{"formula": "Sr2Mg11Cd6", "sg": "R-3m, no. 166", "xc": "r2SCAN", "theoretical electronic band gap [eV]": 0.00}